| Crystal | Space group | Method | Result |
|---|---|---|---|
| BaMg2Bi2 | P-3m1 | DFT-r2SCAN | cell volume 171.6 Å³; number of formula units Z 1 |
| ZrRu6Si5 | Cmmm | PET-OMat-S (machine-learned potential) | volume of the conventional unit cell (24 atoms) 322.2 Å³ |
| L10 NbIr | - | DFT-r2SCAN | unit cell volume (Z = 1) 31.68 Å³ |
| PbSnTi2O6 | P4/mmm | DFT-PBEsol | cell volume 119.7 Å³; number of atoms in the cell 10; volume per atom 11.97 Å³ |
| HoMo2Ni10 | Immm | DFT-PBE | unit cell volume (Z = 2) 328.9 Å³ |
| ZrTa2C | Cmmm | PET-OMat-S (machine-learned potential) | unit cell volume 131.4 Å³; number of atoms in the cell 8 |
| Ga2AlBN4 | Cm | PET-MAD-S 1.6 (machine-learned potential) | unit-cell volume 154.8 Å³; number of formula units Z 2 |
| HfZrPt2Ga4 | Amm2 | MS0 | conventional cell volume 262.3 Å³; number of formula units Z 2; volume per atom 16.39 Å³ |
| CoNi5 | P-62m | DFT-r2SCAN | unit-cell volume (Z = 1) 63.22 Å³ |
| SiSn | Pmma | vdW-DF2 | unit cell volume 119.7 Å³; number of formula units Z 2 |
| Y6AlSi2 | Immm | DFT-r2SCAN | unit cell volume 938.9 Å³; number of atoms in the cell 36 |
| bcc Na | - | DFT-PBEsol | volume of the unit cell 71.72 Å³; number of atoms in the cell 2; volume per atom 35.86 Å³ |
| LaPd5Te2 | I4/mmm | DFT-r2SCAN | unit-cell volume 341.1 Å³; number of atoms in the cell 16 |
| Hg3Zn3SeS3Te2 | Cm | DFT-r2SCAN | unit cell volume (24 atoms) 628.0 Å³ |
| Mg5PdIn | P4/mmm | DFT-r2SCAN | unit cell volume (Z = 1) 147.3 Å³ |
| Rb2Cu2ThS4 | C2/m | DFT-HSE06 | volume of the unit cell 444.4 Å³; number of formula units Z 2; volume per atom 24.69 Å³ |